r2SCAN+SOC predicts that tetragonal diiron boride (at p = 16 GPa) has a net spin moment of 1.48 μB per atom. Experimentally, Fe2B (I4/mcm) at ambient pressure has a saturation moment per atom of 1.27 μB (0 K, absolute saturation).

r2SCAN gives monoclinic La2Au7Al3 (space group P2/m) a shear elastic modulus of 40.1 GPa, a Young's modulus of 108 GPa, a lateral contraction ratio ν of 0.34, a crystallographic density Dx of 11.9 g/cm³, a bulk modulus under hydrostatic loading of 113 GPa and an elastic anisotropy (universal index) of 0.10.

HSE06 predicts that the (100) surface of ZnAl (space group P4/nmm) (9.8 Å film) (remark: doubtful: it includes the strain energy of another functional's geometry) has a specific surface energy of 0.89 J/m².

r2SCAN predicts that a neutral missing N atom in tetragonal PtTi35N36 (space group P4/mmm) (nitrogen-rich environment) has a defect formation energy of -3.12 eV.

r2SCAN predicts that hexagonal CsGaGeO4 (space group P63) has a CBM effective mass of 0.40 m0.

r2SCAN predicts that K2Hf3OF12 (space group R-3m) has a bulk modulus K of 65 GPa.

r2SCAN gives MgAlNpO6 (space group P-31c) an energy above the convex hull of 140 meV/atom, a cohesive energy Ec of 5.77 eV per atom, a crystallographic density Dx of 6.30 g/cm³ and a ΔEf with SOC of -2.851 eV per atom.

r2SCAN gives F migration by the interstitial mechanism in HfSiO4 (space group I41/amd) (zircon-type, charge -1) a migration barrier height along [0 0 1] of 0.07 eV and an upper-bound migration barrier for 3D percolation of 0.32 eV.

WC predicts that MgSc3Mn2 (space group P4/mmm) has a density of states within about 0.2 eV of the Fermi energy of 1.237 states/eV per atom, a spin polarization near EF of -62.29 % and a largest atomic spin magnetic moment of 1.880 μ_B.

r2SCAN+rVV10 shifted to the HSE06 gap predicts that monoclinic TlCuRhCl6 (space group C2) has a long-wavelength refractive index of 2.14, a high-frequency relative permittivity of 4.58, a n(589 nm) of 2.63, a long-wavelength birefringence of 0.075, a birefringence (λ = 589 nm) of 0.496 and a threshold energy for direct absorption of 1 per micrometer of 1.98 eV.

HLE17 gives a neutral missing C atom in rhombohedral Zr3C2 (space group R-3m) (35-atom host supercell) a density of states within about 0.4 eV of the Fermi energy of 0.673 states/eV per atom.

r2SCAN predicts that a (101)-oriented surface of tetragonal BaCu2P2 (space group I4/mmm) (11.3 Å thick film) has a work function of 4.56 eV.